Calculated properties

crystal  symmetry  case  theory  remark  largest spin moment on one atom [μB]
NaMn₄AgO₈  Pc, no. 7  -  r2SCAN meta-GGA  -  3.760
La₄Ti₂VO₁₂  P1̄, no. 2  -  PBE+U  -  0.980
Rb4MnNi2O6  C2/m  -  r2SCAN meta-GGA  -  3.590
Cs₃MnF₆  P1̄, no. 2  -  r2SCAN meta-GGA  -  3.750
In₂Mn₂O₇  Fd3̄m, no. 227  -  r2SCAN meta-GGA  -  2.970
La₃Fe₅ZrO₁₄  P321, no. 150  -  r2SCAN meta-GGA  -  4.010
ferroelectric LiTaO₃  R3c, no. 161  mercury replacing lithium (HgLi), substituted fraction x = 1/14  r2SCAN meta-GGA  doubtful  0.193
InMnZrF₇  Cmcm, no. 63  -  PBE+U  -  4.690
Cs2Bi2Ni2O7  P-3m1  -  PBE+U  -  2.040
NaAgFeO₂  Cmc2₁, no. 36  -  PBE+U  -  3.760
SbFeO₂F₂  C2/c, no. 15  under 8 GPa pressure  DFT (PBEsol)  doubtful: the result may have an error that comes from the set-up or the analysis  3.641
BaFe2HfO6  R-3c  -  r2SCAN meta-GGA  -  4.070